We ran r2SCAN+rVV10 shifted to the HSE06 gap on La4N2Se3 in Pnma, no. 62 and found that its long-wavelength limit of the optical refractive index n∞ is 2.60, its high-frequency relative permittivity is 6.74, its 589 nm refractive index is 2.80, its double refraction at long wavelengths is 0.071, its Δn at 589 nm is 0.102 and its direct optical absorption onset E_onset at 1 μm⁻¹ is 2.75 eV.
When Cs3KZn2Br8 in P-3m1, no. 164 is calculated with r2SCAN+rVV10 shifted to the HSE06 gap, the long-wavelength limit of the optical refractive index n∞ is 1.70, the high-frequency relative permittivity is 2.89, the 589 nm refractive index is 1.73, the double refraction at long wavelengths is 0.036, the Δn at 589 nm is 0.039 and the constringence is 35.
We ran r2SCAN shifted to the HSE06 gap on MgGa2TiO6 in R3, no. 146 and found that its long-wavelength limit of the optical refractive index n∞ is 2.01, its high-frequency relative permittivity is 4.04, its 589 nm refractive index is 2.05, its double refraction at long wavelengths is 0.058, its Δn at 589 nm is 0.064 and its constringence is 33.
We ran r2SCAN shifted to the HSE06 gap on CsPbRhF6 in Imma, no. 74 and found that its long-wavelength limit of the optical refractive index n∞ is 1.68, its high-frequency relative permittivity is 2.83, its 589 nm refractive index is 1.71, its double refraction at long wavelengths is 0.037, its Δn at 589 nm is 0.064 and its constringence is 25.